TlOsBr6 (R-3m) / PBEsol (remark: doubtful) / electron effective mass m*: 1.04 m_e
CuPbTl2F6 (P-1) / HSE06 / calculated band-gap energy: 4.10 eV
SnPt8La2 (Amm2) / r2SCAN / calculated band-gap energy: 0.00 eV
CuNi2S4 (Fd-3m) / r2SCAN / maximum on-site magnetic moment: 0.51 μ_B / spontaneous magnetization: 0.11 T / magnitude of the spin polarisation P at the Fermi energy: 91 % / lowest energy among non-FM spin configurations, referenced to FM: 17 meV per magnetic atom
Pt3CaO6 (C2/m) / r2SCAN / shear elastic modulus: 42 GPa / tensile modulus: 110 GPa
Sb2Te3(0001)/MgO(100) interface / r2SCAN+rVV10 / work of separation W_sep: 0.324 J/m2 / minimum distance across the interface d_min: 3.41 Å / potential step due to the interface dipole: 0.0757 eV
Pt3Mg3Y2La (Amm2) / r2SCAN / reflectance at 450 nm: 47 % / reflectance at 550 nm: 58 % / reflectance at 633 nm: 56 % / reflectance at 650 nm: 55 %
Sc3AsP (Pmmn) / r2SCAN / formation enthalpy: -1.31 eV per atom
UNaI4Cl2 (C2) / HSE06 / size of the largest magnetic moment inside any uranium atomic sphere: 1.22 μ_B
Ca3SeS2 (P-3m1) / r2SCAN / Ca-projected ⟨ωph⟩: 182 1/cm / Se-projected ⟨ωph⟩: 135 1/cm / S-projected ⟨ωph⟩: 210 1/cm
HfCeCa2As4 (P2/m) / r2SCAN / distance to the convex hull: 18 meV/atom / cohesive energy: 4.67 eV per atom / ρ_calc: 5.88 g/cc / formation energy per atom including spin-orbit coupling: -1.427 eV per atom
ZrScN2 (Cmmm) / PBEsol / bulk modulus B: 244 GPa
Ca2Au4Zn3 (Cmce) / r2SCAN / closest Au–Zn contact distance: 2.57 Å / closest Ca–Au contact distance: 3.14 Å
rock-salt baria / HSE06 / electronic dielectric constant: 3.67 / refractive index (RI): 1.92 / optical birefringence: 0.000 / sub-bandgap reflectance: 0.099 / αel: 4.79 Å³ per formula unit [experiment: electronic permittivity 3.9 (from n squared), refractive index 1.98 (at 589 nm, made by fusion)]
KErS2(10-14)/Ca5P3O12F(10-11) interface / r2SCAN+rVV10 / work of separation W_sep: 0.83 J/m2 / minimum distance across the interface d_min: 2.19 Å / potential step due to the interface dipole: 0.82 eV
SnIn3Pd4 (Im-3m) / r2SCAN / Pd 4d PDOS at EF (states/eV/Pd atom): 0.17 / In 5s PDOS at EF (states/eV/In atom): 0.081 / In 5p PDOS at EF (states/eV/In atom): 0.24 / Sn 5s PDOS at EF (states/eV/Sn atom): 0.075 / Sn 5p PDOS at EF (states/eV/Sn atom): 0.31